Simulation summary

Pm-3m LaCd(110) on F-43m LiZnN(110) by r²SCAN+rVV10 with HSE06 band edges (remark: this method failed a lab check: a barrier's change between two metals on one substrate) → n-type Schottky barrier 0.212 eV, p-type Schottky barrier 1.69 eV
face-centered cubic rhodium(110)/cubic ruthenium ditelluride (110) by r²SCAN+rVV10 with HSE06 band edges (remark: this method failed a lab check: a barrier's change between two metals on one substrate) → n-type Schottky barrier -0.12 eV, p-type Schottky barrier 0.83 eV
Fm-3m Ni(111) on R-3c Ga2O3(0001) by r²SCAN+rVV10 with HSE06 band edges (remark: this method failed a lab check: a barrier's change between two metals on one substrate) → n-type Schottky barrier 1.62 eV, p-type Schottky barrier 3.01 eV; vs experiment: Ni on Ga2O3 (β): Schottky barrier for electrons 1.07 eV (film, (-201) face, 298 K, Ni/Au contact on epitaxial layer, ideality factor 1.3, current-voltage)
O in place of P at the interface of TiN(001) on InP(001), 1.43×10¹⁴ per cm² by HSE06 (remark: a nearly equal site gives another shift; the Fermi level reaches a band edge; this method puts another site lower; a lone dopant may differ; an idealized interface; the same calculation in r2SCAN failed its lab check on Si and Ge) → n-type Schottky barrier height 0.00 eV, valence-band Schottky barrier 1.35 eV
P63/mmc PtSn(10-11) on P-3m1 TiS2(0001) by r²SCAN+rVV10 with HSE06 band edges (remark: this method failed a lab check: a barrier's change between two metals on one substrate) → n-type Schottky barrier 0.28 eV, p-type Schottky barrier 0.34 eV
iridium(111)/matlockite-type bismuth oxychloride (001) by r²SCAN+rVV10 with HSE06 band edges → n-type Schottky barrier 0.46 eV
tetragonal dimolybdenum nitride (001)/cubic scandium oxide (100) by r²SCAN+rVV10 with HSE06 band edges (remark: this method failed a lab check: a barrier's change between two metals on one substrate) → n-type Schottky barrier 1.63 eV, p-type Schottky barrier 4.06 eV
tetragonal Nb4N5(100)/trigonal SrZn2P2(0001) by r²SCAN+rVV10 with HSE06 band edges (remark: this method failed a lab check: a barrier's change between two metals on one substrate) → n-type Schottky barrier 0.53 eV, p-type Schottky barrier 0.91 eV
a-Y0.9B0.1O1.5/gallium nitride heterojunction by r²SCAN with hybrid band edges (remark: a learned potential made the glass; this method failed a lab check: barrier for electrons) → conduction band offset (Y0.9B0.1O1.5 relative to GaN) 1.495 eV
Pd(111) on C(110) (diamond structure) by r²SCAN+rVV10 with HSE06 band edges → n-type Schottky barrier 3.94 eV
silver(001)/matlockite-type lanthanum oxybromide (001) by r²SCAN+rVV10 with HSE06 band edges → n-type Schottky barrier 1.16 eV
a-Y2Zr2O7/germanium heterojunction by r²SCAN with hybrid band edges (remark: a learned potential made the glass; this method failed its lab check) → conduction band offset (Y2Zr2O7 relative to Ge) 2.474 eV, valence band offset (Ge relative to Y2Zr2O7) 2.634 eV